Ti3VC2Si2 (Pmm2, orthorhombic) by r2SCAN+SOC => cell volume (8 atoms) 105.8 Å³, volume per atom 13.22 Å³
ReLiO4 (P3121, trigonal) by r²SCAN => cell volume 305.3 Å³, number of formula units Z 3, volume per atom 16.96 Å³
AlCo3Zr2 (R-3m, rhombohedral) by r2SCAN+rVV10 => cell volume (hexagonal axes) 252.9 Å³, number of atoms in the cell 18, volume per atom 14.05 Å³
wurtzite CdS (P63mc) by optB86b-vdW => cell volume (4 atoms) 101.3 Å³, volume per atom 25.32 Å³
Be2BO3Br (C2, monoclinic) by r2SCAN+rVV10 => cell volume (14 atoms) 185.8 Å³
ordered Sr0.5Ca1.5Ge (Pmc21, orthorhombic) by r²SCAN => cell volume (12 atoms) 351.4 Å³
ordered AlP0.875As0.125 (R3, rhombohedral) by optB88-vdW => cell volume (hexagonal axes) 938.1 Å³, number of atoms in the cell 48, volume per atom 19.54 Å³
BeOs3GdB (P63/mmc, hexagonal) by r²SCAN => cell volume (Z = 2) 166.3 Å³, volume per atom 13.86 Å³
TiBeN2 (P3m1, trigonal) by r²SCAN => cell volume (4 atoms) 35.36 Å³
HfZnCu2Se4 (I-4, tetragonal) by HSE06 => cell volume (Z = 2) 376.1 Å³
Al3B5P8 (P3m1, trigonal) by r2SCAN+D3(BJ) => cell volume 255.3 Å³, number of formula units Z 1
GaInTe2 (P63mc, hexagonal) by r2SCAN+D3(BJ) => cell volume 265.4 Å³, number of formula units Z 2, volume per atom 33.18 Å³
Ca5Ti2N6 (C2/c) by r²SCAN => cell volume 829.9 Å³, number of formula units Z 4, volume per atom 15.96 Å³
TiInF4 (C2/c, monoclinic) by r2SCAN+U => cell volume 366.0 Å³, number of atoms in the cell 24, volume per atom 15.25 Å³
InAlF4 (C2/c, monoclinic) by r2SCAN+rVV10 => cell volume 313.9 Å³, number of formula units Z 4, volume per atom 13.08 Å³
AlAsSiSe (P3m1, trigonal) by MACE-MPA-0+D3(BJ) (machine-learned potential) => cell volume 95.22 Å³, number of atoms in the cell 4
VNi2Al (P4/mmm) by PBEsol => cell volume 46.47 Å³, number of formula units Z 1, volume per atom 11.62 Å³
MgSi10C10 (P3m1) by PBEsol => cell volume 221.8 Å³, number of atoms in the cell 21, volume per atom 10.56 Å³
GaInAuCa (Cmc21, orthorhombic) by r²SCAN => cell volume 345.6 Å³, number of atoms in the cell 16
cubic SnNb3 by LAK => cell volume (8 atoms) 158.1 Å³, volume per atom 19.76 Å³
Al2Mo2C (P63/mmc, hexagonal) by PBEsol => cell volume 143.6 Å³, number of atoms in the cell 10, volume per atom 14.36 Å³
ScRuSi (P-62m) by PBEsol => cell volume (Z = 3) 135.6 Å³, volume per atom 15.06 Å³
Ni2WCu (P4/mmm) by r²SCAN => cell volume (Z = 1) 48.21 Å³
NiCo6Ru (P4/mmm, tetragonal) by HSE12s (remark: doubtful: the cell isn't fully relaxed) => cell volume (Z = 1) 102.3 Å³, volume per atom 12.79 Å³
ordered Ga0.5Al0.5N (P3m1, trigonal) by PBEsol => cell volume (4 atoms) 43.68 Å³
AlZnY2 (P4/mmm, tetragonal) by PBEsol => cell volume (4 atoms) 89.13 Å³
BaAgSeF (Cmme) by r²SCAN => cell volume (16 atoms) 381.3 Å³, volume per atom 23.83 Å³
GeSi2N4 (Pm, monoclinic) by LDA => cell volume (Z = 2) 153.6 Å³
ZnAu2GeTe4 (I-42m, tetragonal) by vdW-DF2 => cell volume 554.9 Å³, number of atoms in the cell 16
FeB2 (Pnma, orthorhombic) by PBEsol => cell volume (Z = 4) 85.17 Å³
BiScO3 (C2/m, monoclinic) by HSE06 => cell volume (Z = 4) 286.7 Å³
GaBa2Se4 (P21/c, monoclinic) by r²SCAN => cell volume (56 atoms) 1744 Å³